formula	space group	theory	remark	result
GaS2	#25	optB86b-vdW	-	total magnetic moment 0.00 μB per formula unit
FeCr2SnO6	#146	HSE06 hybrid DFT	another spin order may be lower	net moment per formula unit 2.0 μB
Ca23Hf4GeO32	#8	r2SCAN meta-GGA	-	magnetic moment 0.00 μB/formula unit
LaPt4Si	#191	r2SCAN meta-GGA	-	magnetic moment 0.00 μB/formula unit
Ca3Pt2AuAs3	#187	r²SCAN+rVV10	-	net moment per formula unit 0.00 μB
RbTi3PbBi4	P6/mmm	r2SCAN meta-GGA	-	total spin moment 1.87 μB/formula unit
CoNi5	#187	r2SCAN meta-GGA	-	total magnetic moment per formula unit 5.55 μB
Ca4ZnCuO6	#12	PBEsol+SOC	another spin order may be lower	total spin moment per formula unit 1.00 μB
K4Bi2H	#135	r2SCAN meta-GGA	the magnetic order is undecided	total magnetic moment 0.95 μB/formula unit
CdIn2GeAs4	I-42m	r²SCAN+rVV10	-	magnetic moment 0.00 μB per formula unit
Sn2SbSe	#123	r2SCAN meta-GGA	-	total spin moment 0.00 μB per formula unit
Ra3EuTa2O9	#164	r2SCAN meta-GGA	-	magnetic moment per formula unit 7.00 μB
In3Te	#221	r²SCAN+rVV10	-	total spin moment per formula unit 0.00 μB
Al4SiC4	Pnma	r²SCAN+rVV10	-	net moment per formula unit 0.00 μB
TlRu(SO4)2	#12	r2SCAN meta-GGA	-	net moment per formula unit 0.00 μB
TlNiO3	#62	r2SCAN meta-GGA	-	magnetic moment per formula unit 1.0 μB
Mg3ZnO4	#8	r2SCAN meta-GGA	-	net magnetic moment 0.00 μB per formula unit
BiB3O6	#5	r²SCAN+rVV10	-	magnetic moment 0.00 μB/formula unit
CrCoIrPdPtZn3	P4/nmm	r2SCAN meta-GGA	the magnetic order is undecided	magnetic moment 2.74 μB per formula unit
cubic perovskite BaFeO3	-	DFT (PBEsol)	-	total magnetic moment 3.53 μB per formula unit
MnFe4Pt3Pd4	#47	optB86b-vdW	not the ground state	total magnetic moment 18.21 μB per formula unit
L12 DyAl3	-	r2SCAN meta-GGA	4f moments left out	magnetic moment 0.00 μB per formula unit
double perovskite LiLa2ReO6	-	r²SCAN+rVV10	-	total spin moment 0.00 μB per formula unit
BiMnO2S	#99	HSEsol	another spin order may be lower	net magnetic moment 4.0 μB per formula unit
NbMn	#65	r2SCAN meta-GGA	another spin order may be lower	magnetic moment 2.02 μB per formula unit
MoCo3	I4/mmm	DFT-LDA	another spin order may be lower	net moment per formula unit 1.3 μB
Sc2Pd5Bi3	#8	r²SCAN+rVV10	-	magnetic moment 0.00 μB/formula unit
MnAl2Te4	#42	r2SCAN meta-GGA	-	net magnetic moment per formula unit 0.00 μB
MoNi9In2	#123	r2SCAN meta-GGA	-	net moment 0.00 μB per formula unit
hexagonal delafossite AgFeO2	-	r2SCAN meta-GGA	-	total spin moment 0.00 μB per formula unit
LiEuH3	Pm-3m	r2SCAN meta-GGA	-	net magnetic moment 7.0 μB per formula unit
RbMn3Cr2S8	C2/m	SOGGA11	another spin order may be lower	net moment 12.30 μB/formula unit